We ran r²SCAN on Pr2Ni2Au (Cmmm) and found that its conventional cell volume is 208.9 Å³ and its number of atoms in the cell is 10.
When HfSnSi2O8 (P1) is calculated with vdW-DF, the conventional cell volume is 213.7 Å³ and the number of atoms in the cell is 12.